{"compound": "a-Te52S28Ge20", "method": "r2SCAN+rVV10", "remark": "a learned potential made the glass; its conductivities tend to be high", "Cahill-Pohl minimum thermal conductivity at 300 K [W/(m K)]": 0.26, "Cahill-Pohl minimum thermal conductivity at high temperature [W/(m K)]": 0.27, "longitudinal speed of sound [km/s]": 2.31, "transverse speed of sound [km/s]": 1.28}
{"compound": "a-Al2O3–SiO2–B2O3 (39.3 mol% Al2O3, 57.1 mol% SiO2, 3.6 mol% B2O3)", "method": "r2SCAN+rVV10", "remark": "a learned potential made the glass", "Cahill-Pohl minimum thermal conductivity at 300 K [W/(m K)]": 1.2, "Cahill-Pohl minimum thermal conductivity at high temperature [W/(m K)]": 1.5, "longitudinal speed of sound [km/s]": 6.45, "transverse speed of sound [km/s]": 3.83}
{"compound": "a-Y2O3–HfO2 (47.1 mol% Y2O3, 52.9 mol% HfO2)", "method": "r2SCAN+rVV10", "remark": "a learned potential made the glass", "Cahill-Pohl minimum thermal conductivity at 300 K [W/(m K)]": 0.90, "Cahill-Pohl minimum thermal conductivity at high temperature [W/(m K)]": 1.0, "longitudinal speed of sound [km/s]": 5.13, "transverse speed of sound [km/s]": 2.61}
{"compound": "a-Si0.66Ca0.34O0.63N0.69", "method": "r2SCAN+rVV10", "remark": "a learned potential made the glass", "Cahill-Pohl minimum thermal conductivity at 300 K [W/(m K)]": 1.2, "Cahill-Pohl minimum thermal conductivity at high temperature [W/(m K)]": 1.5, "longitudinal speed of sound [km/s]": 7.09, "transverse speed of sound [km/s]": 3.99}
{"compound": "a-HfO2–Lu2O3–TiO2 (75.3 mol% HfO2, 17.6 mol% Lu2O3, 7.1 mol% TiO2)", "method": "r2SCAN+rVV10", "remark": "a learned potential made the glass", "Cahill-Pohl minimum thermal conductivity at 300 K [W/(m K)]": 0.88, "Cahill-Pohl minimum thermal conductivity at high temperature [W/(m K)]": 0.96, "longitudinal speed of sound [km/s]": 4.64, "transverse speed of sound [km/s]": 2.41}
{"compound": "a-ZnO–Ga2O3–MgO (65.9 mol% ZnO, 13.6 mol% Ga2O3, 20.5 mol% MgO)", "method": "r2SCAN+rVV10", "remark": "a learned potential made the glass", "Cahill-Pohl minimum thermal conductivity at 300 K [W/(m K)]": 1.0, "Cahill-Pohl minimum thermal conductivity at high temperature [W/(m K)]": 1.1, "longitudinal speed of sound [km/s]": 5.32, "transverse speed of sound [km/s]": 2.72}
{"compound": "a-Ag25Se75", "method": "r2SCAN+rVV10", "remark": "a learned potential made the glass; its conductivities tend to be high", "Cahill-Pohl minimum thermal conductivity at 300 K [W/(m K)]": 0.34, "Cahill-Pohl minimum thermal conductivity at high temperature [W/(m K)]": 0.34, "longitudinal speed of sound [km/s]": 2.66, "transverse speed of sound [km/s]": 1.30}
{"compound": "a-Bi2O3–Al2O3–WO3–TeO2 (27.9 mol% Bi2O3, 15 mol% Al2O3, 14.3 mol% WO3, 42.9 mol% TeO2)", "method": "r2SCAN+rVV10", "remark": "a learned potential made the glass", "Cahill-Pohl minimum thermal conductivity at 300 K [W/(m K)]": 0.58, "Cahill-Pohl minimum thermal conductivity at high temperature [W/(m K)]": 0.61, "longitudinal speed of sound [km/s]": 3.20, "transverse speed of sound [km/s]": 1.81}
{"compound": "a-Si0.73Al0.27O0.61N0.84", "method": "r2SCAN+rVV10", "remark": "a learned potential made the glass", "Cahill-Pohl minimum thermal conductivity at 300 K [W/(m K)]": 1.5, "Cahill-Pohl minimum thermal conductivity at high temperature [W/(m K)]": 2.1, "longitudinal speed of sound [km/s]": 8.71, "transverse speed of sound [km/s]": 5.01}
{"compound": "amorphous Sn68Zn32 oxide", "method": "r2SCAN+rVV10", "remark": "a learned potential made the glass", "Cahill-Pohl minimum thermal conductivity at 300 K [W/(m K)]": 0.96, "Cahill-Pohl minimum thermal conductivity at high temperature [W/(m K)]": 1.1, "longitudinal speed of sound [km/s]": 5.19, "transverse speed of sound [km/s]": 2.66}